Simulation summary

α-Ta5Si3 [#140] / r²SCAN0 / conventional cell volume 499.8 Å³ / number of atoms in the cell 32
CuGaSe2 [#115] / mBEEF / unit cell volume (4 atoms) 88.02 Å³
MoTcN [P4/nmm] / PBEsol / cell volume (Z = 2) 68.40 Å³
ordered Ge0.875Sn0.125 [#156] / PET-OMAD-S (machine-learned potential) / cell volume V 193.8 Å³ / number of atoms in the cell 8
MgZnGa [#186] / r2SCAN / conventional cell volume (6 atoms) 104.8 Å³ / volume per atom 17.47 Å³
Na3SbO4 [#91] / SevenNet-0 (machine-learned potential) / volume of the conventional unit cell 408.0 Å³ / number of atoms in the cell 32
SiO2 [#198] / MACE-MPA-0 (machine-learned potential) / cell volume V 380.5 Å³ / number of formula units Z 8
Sr7CaTi6Ir2O24 [#3] / HSE06 / unit cell volume 471.6 Å³ / number of formula units Z 1 / volume per atom 11.79 Å³
Mn3TeO6 [#14] / r2SCAN / unit-cell volume 224.2 Å³ / number of atoms in the cell 20
K6O2S [#12] / r²SCAN+rVV10 / unit-cell volume (18 atoms) 552.4 Å³
Ge3Se2Te [#11] / MACE-MPA-0 (machine-learned potential) (remark: doubtful: the cell's symmetry or starting geometry may have kept it from a lower structure) / unit cell volume 292.8 Å³ / number of atoms in the cell 12
Sc2TeSe [#187] / r²SCAN-L / unit cell volume 92.06 Å³ / number of formula units Z 1
TlIO2Cl2 [#63] / r²SCAN+rVV10 / conventional cell volume 606.2 Å³ / number of atoms in the cell 24 / volume per atom 25.26 Å³
RbSrScF6 [Imma] / r2SCAN / cell volume V (Z = 4) 634.7 Å³
WCoCuAl [#25] / LDA / volume of the conventional unit cell 48.96 Å³ / number of atoms in the cell 4
TaNb3As6P2 [#8] / PBE / unit cell volume (24 atoms) 428.4 Å³
Ga4Al3PAs6 [#160] / PBEsol / cell volume (hexagonal axes) 939.8 Å³ / number of formula units Z 3 / volume per atom 22.38 Å³
SrS2 [#140] / PBEsol / unit cell volume 277.3 Å³ / number of formula units Z 4 / volume per atom 23.11 Å³
beta-brass (CuZn) / optB88-vdW / conventional cell volume 25.80 Å³ / number of atoms in the cell 2
ZrBr2 [#194] / r²SCAN+rVV10 / cell volume V (Z = 2) 149.2 Å³ / volume per atom 24.87 Å³
CuAlTe2 [#122] / HSE06 / unit cell volume (Z = 4) 442.7 Å³
Pb4SSe3 [#139] / PBEsol / volume of the unit cell 888.6 Å³ / number of formula units Z 4
ordered Ga0.5Al0.5N [#166] / PBEsol / conventional cell volume (hexagonal axes) 106.2 Å³ / number of atoms in the cell 12 / volume per atom 8.851 Å³
Sb4AlN5 [#119] / vdW-DF2 / cell volume V (Z = 2) 364.8 Å³
FeOsRhGe [#216] / HSE06 / unit cell volume 215.9 Å³ / number of atoms in the cell 16 / volume per atom 13.50 Å³
Mg4SiGeO8 [#156] / HSE06 / volume of the unit cell (14 atoms) 150.2 Å³
Sn16TeS31 [R3m] / r²SCANh / volume of the unit cell (hexagonal axes) 3429 Å³ / number of formula units Z 3
BaSiN2 [#64] / r²SCAN+rVV10 / unit cell volume (Z = 8) 481.9 Å³
MgZn3Te4 [#215] / PBE+D3 / conventional cell volume 242.6 Å³ / number of formula units Z 1
TlAgSe [#129] / r2SCAN / unit-cell volume 155.2 Å³ / number of formula units Z 2
NaIrS2 [#194] / r²SCAN+rVV10 / volume of the conventional unit cell (8 atoms) 144.0 Å³ / volume per atom 18.00 Å³
hexagonal diamond Sn / revTPSS / cell volume V (4 atoms) 140.9 Å³